DFT results

Compound  Symmetry  Case  Method  Result
orthorhombic Sr2Al2O5  Ima2  nitrogen-on-oxygen substitution (N_O), Wyckoff position 8c at (0.14, 0.05, 0.49), growth conditions giving the defect its lowest formation energy  r2SCAN with HSE06 band edges  formation energy with Fermi level at valence band top (charge +1) 1.10 eV; formation energy with Fermi level at valence band top (charge 0) 1.91 eV; formation energy with Fermi level at valence band top (charge -1) 3.88 eV
K2Na4Be2O5  P42/mnm  Al on Be's site, in the growth that favours it most  r2SCAN with HSE06 band edges  formation energy with Fermi level at valence band top (charge +1) -0.90 eV; formation energy with Fermi level at valence band top (charge 0) 2.12 eV; formation energy with Fermi level at valence band top (charge -1) 6.39 eV
orthorhombic LaGaOS2  Pbcm  fluorine-on-oxygen substitution (F_O), defect formation energy minimized over growth conditions  r2SCAN with HSE06 band edges  formation energy with Fermi level at valence band top (charge -1) 4.64 eV
triclinic CuP10  P-1  hydrogen at an interstitial site (H_i), defect formation energy minimized over growth conditions  r2SCAN+rVV10 with HSE06 band edges  formation energy with Fermi level at valence band top (charge +1) 0.60 eV; formation energy with Fermi level at valence band top (charge 0) 1.84 eV; formation energy with Fermi level at valence band top (charge -1) 2.80 eV